First-principles data

compound  space group  functional  result
YRh2Si2  I4/mmm  DFT-r2SCAN  C11 273 GPa; C12 133 GPa; C13 101 GPa; C33 272 GPa; C44 97.7 GPa; C66 134 GPa
elpasolite-type N2H8NaGaF6  -  DFT-r2SCAN  C11 67.9 GPa; C12 33.1 GPa; C44 18.7 GPa